{"compound": "SrCa3Ni", "space_group": "Pnma", "method": "r2SCAN", "conventional cell volume [Å³]": 748.6, "number of formula units Z": 4}
{"compound": "rhombohedral IrKTe2", "space_group": "R-3m", "method": "r2SCAN+rVV10", "unit cell volume (hexagonal axes, Z = 3) [Å³]": 331.6}
{"compound": "Nb", "method": "PBE", "volume of the unit cell (2 atoms) [Å³]": 36.17}
{"compound": "hexagonal GdInMg", "space_group": "P-62m", "method": "r2SCAN", "unit cell volume (9 atoms) [Å³]": 233.2, "volume per atom [Å³]": 25.91}
{"compound": "tetragonal AgIn4Ni", "space_group": "P4/mmm", "method": "PBEsol", "cell volume V (Z = 1) [Å³]": 127.1}
{"compound": "monoclinic CrN2Ti", "space_group": "P2/m", "method": "PBEsol", "unit cell volume (12 atoms) [Å³]": 106.6, "volume per atom [Å³]": 8.887}
{"compound": "WMnFeGa", "space_group": "P4222", "method": "PBEsol", "unit cell volume (16 atoms) [Å³]": 197.4}
{"compound": "β-InSe", "space_group": "P6_3/mmc", "method": "SevenNet-0+D3(BJ) (machine-learned potential)", "unit cell volume (8 atoms) [Å³]": 238.6}
{"compound": "trigonal CoNiP2", "space_group": "P-3m1", "method": "PBE", "unit cell volume (4 atoms) [Å³]": 49.12}
{"compound": "tetragonal Nb4O20P3Sb", "space_group": "P-4", "method": "rev-vdW-DF2", "conventional cell volume (Z = 1) [Å³]": 345.0, "volume per atom [Å³]": 12.32}
{"compound": "Ge2SnSe2Te2", "space_group": "C2/m", "method": "r2SCAN+rVV10", "remark": "doubtful: it relaxed to a cell whose proportions differ from the given one's by over 8%", "unit cell volume (Z = 2) [Å³]": 393.2}
{"compound": "Mg2CdS3", "space_group": "Fdd2", "method": "PBEsol", "conventional cell volume [Å³]": 2229, "number of formula units Z": 16}
{"compound": "trigonal PdY3Zn2", "space_group": "P-3m1", "method": "HSE12s", "volume of the conventional unit cell (6 atoms) [Å³]": 136.2}
{"compound": "rhombohedral MoReS2Se2", "space_group": "R3m", "method": "rev-vdW-DF2", "unit cell volume (hexagonal axes, Z = 3) [Å³]": 339.0}
{"compound": "ScAgLiAl", "space_group": "F-43m", "method": "PBEsol", "volume of the unit cell [Å³]": 263.7, "number of atoms in the cell": 16}
{"compound": "tetragonal TlS", "space_group": "I4/mcm", "method": "r2SCAN", "volume of the unit cell (16 atoms) [Å³]": 427.7}
{"compound": "hexagonal Br3Lu", "space_group": "P6_3/mmc", "method": "r2SCAN+D4", "unit cell volume [Å³]": 558.3, "number of atoms in the cell": 8, "volume per atom [Å³]": 69.79}
{"compound": "MgSnAs2", "space_group": "R3m", "method": "PBE", "unit-cell volume (hexagonal axes) [Å³]": 350.9, "number of formula units Z": 3}
{"compound": "hexagonal NiPSc", "space_group": "P6_3/mmc", "method": "r2SCAN", "conventional cell volume (6 atoms) [Å³]": 88.38}
{"compound": "Ba4Mg3Cd", "space_group": "Im-3m", "method": "PET-OMat-S (machine-learned potential)", "unit cell volume (16 atoms) [Å³]": 659.0}
{"compound": "rhombohedral Al3As2InP2", "space_group": "R3m", "method": "PBEsol", "volume of the unit cell (hexagonal axes) [Å³]": 547.8, "number of formula units Z": 3, "volume per atom [Å³]": 22.83}
{"compound": "monoclinic Ga2SeTe4", "space_group": "C2/m", "method": "SCAN+rVV10", "remark": "doubtful: the cell isn't fully relaxed", "cell volume (14 atoms) [Å³]": 425.5, "volume per atom [Å³]": 30.39}
{"compound": "triclinic Li3O10V5", "space_group": "P1", "method": "r2SCAN+U", "cell volume V [Å³]": 179.1, "number of atoms in the cell": 18}
{"compound": "tetragonal AgAl2NaS4", "space_group": "I-4", "method": "r2SCAN", "volume of the unit cell (16 atoms) [Å³]": 351.0}
{"compound": "tetragonal MgNi4Sc5", "space_group": "P4/mmm", "method": "r2SCAN", "cell volume V [Å³]": 172.4, "number of formula units Z": 1, "volume per atom [Å³]": 17.24}
{"compound": "monoclinic BY7", "space_group": "C2/m", "method": "r2SCAN", "unit cell volume [Å³]": 2868, "number of formula units Z": 12}
{"compound": "orthorhombic Al4FeZr", "space_group": "Cmme", "method": "r2SCAN", "conventional cell volume [Å³]": 748.3, "number of formula units Z": 8, "volume per atom [Å³]": 15.59}
{"compound": "BiAuBr6", "space_group": "P42/m", "method": "r2SCAN+rVV10", "unit cell volume [Å³]": 494.1, "number of atoms in the cell": 16}
{"compound": "orthorhombic Al3BNP3", "space_group": "Pmm2", "method": "LDA", "unit-cell volume [Å³]": 241.6, "number of formula units Z": 2}
{"compound": "cubic AlMn", "space_group": "Pm-3m", "method": "r2SCAN-L", "volume of the conventional unit cell [Å³]": 25.15, "number of atoms in the cell": 2}
{"compound": "monoclinic Cd2HgSe3", "space_group": "Cc", "method": "LDA", "conventional cell volume [Å³]": 674.9, "number of formula units Z": 4}
{"compound": "monoclinic MnNiP2S6", "space_group": "C2", "method": "vdW-DF-cx", "cell volume V (20 atoms) [Å³]": 378.5, "volume per atom [Å³]": 18.93}